compound; space group; method; remark; result
AgIn5Po8; P-42m; r2SCAN+rVV10; -; cell volume (Z = 1) 528.4 Å³
silicon ditelluride; I4/mcm; DFT (PBEsol); -; "unit cell volume 299.5 Å³; number of atoms in the cell 12"
HgInLaS3; Cmcm; BEEF-vdW; -; "cell volume 743.4 Å³; number of atoms in the cell 24; volume per atom 30.98 Å³"
Ni3Sb; Pm-3m; r2SCAN meta-GGA; -; "volume of the unit cell (4 atoms) 50.32 Å³; volume per atom 12.58 Å³"
BaBi4Li2O12; C2/m; r2SCAN+rVV10; -; unit cell volume (38 atoms) 558.6 Å³
In2O12Ti5; C2/m; r2SCAN meta-GGA; -; "volume of the unit cell 966.0 Å³; number of atoms in the cell 76; volume per atom 12.71 Å³"
Fe5PdPt4; P4/mmm; EAM (force field); -; "unit-cell volume 129.3 Å³; number of atoms in the cell 10"
FeO6SbTi; P42nm; r2SCAN+U; -; unit cell volume (18 atoms) 196.0 Å³
AlAs2Ga2N; Cm; DFT-LDA; -; volume of the unit cell (12 atoms) 214.7 Å³
Au2CuSb4; R-3m; r2SCAN+rVV10; -; unit cell volume (hexagonal axes, Z = 3) 485.6 Å³
TaMnIr2; P4/mmm; HSEsol; doubtful: it relaxed to a cell whose proportions differ from the given one's by over 8%; unit-cell volume (Z = 1) 58.89 Å³
F2MnS6; C2/m; r2SCAN+rVV10; -; "volume of the conventional unit cell (Z = 2) 331.5 Å³; volume per atom 18.42 Å³"
UTaN3; Pnma; DFT (PBE); -; "unit cell volume 244.8 Å³; number of atoms in the cell 20"
Nb7Pt; P4/mmm; MACE-MPA-0 (machine-learned potential); -; "volume of the unit cell 142.6 Å³; number of atoms in the cell 8"
Cu2RuY4Zn; R-3m; DFT (PBEsol); -; unit-cell volume (hexagonal axes, Z = 3) 485.7 Å³
Ta6TiW; Pm-3; r2SCAN meta-GGA; -; "unit cell volume 143.6 Å³; number of formula units Z 1; volume per atom 17.95 Å³"
OPmSbZn; P4/nmm; DFT (PBEsol); -; cell volume (8 atoms) 158.9 Å³
BaMnO3; P-6m2; r2SCAN+U; -; "unit cell volume (Z = 6) 390.3 Å³; volume per atom 13.01 Å³"
Ba3GaO4F; I4/mcm; SevenNet-l3i5 (machine-learned potential); -; "cell volume 640.1 Å³; number of formula units Z 4"
Ga2W; P63/mmc; MACE-MPA-0 (machine-learned potential); -; "unit cell volume 197.0 Å³; number of atoms in the cell 12"
Al2Ca3Ge2O12Sr; P-4m2; r2SCAN+rVV10; -; "volume of the conventional unit cell 208.6 Å³; number of atoms in the cell 20"
Sn4Hg2SeS2Te3; Pm; PET-MAD-S 1.6 (machine-learned potential); -; "unit cell volume 368.5 Å³; number of atoms in the cell 12"
CaLiN; Pca21; r2SCAN meta-GGA; -; "unit-cell volume 679.7 Å³; number of atoms in the cell 48"
CdMg2; Cmcm; r2SCAN meta-GGA; -; "cell volume V 256.0 Å³; number of formula units Z 4"